When GaSb(110) on top of tetragonal ZrO2(001), fit 2 is calculated with r²SCAN+rVV10, the ideal work of separation is 0.348 J/m^2, the shortest interfacial contact distance is 1.97 angstrom and the dipole potential step across the interface is -0.140 eV.
When a Tc3Ti gate on HfO2 is calculated with r2SCAN meta-GGA (remark: a learned potential made the glass), the metal work function after separation from the dielectric is 3.97 eV and the unrelaxed work of adhesion is 2.91 J/m^2.
When Ti2Se3 (Cc) is calculated with r2SCAN meta-GGA, the electronic density of states at the Fermi level N(EF) is 0.41 per eV per atom.
We ran HSE06 with spin–orbit coupling on electrons in AgCuIn2Se4 (I-4) and found that its thermopower S with 1e+18 carriers/cm³ at 900 K is -332 μV/K and its thermopower S with 1e+19 carriers/cm³ at 900 K is -164 μV/K.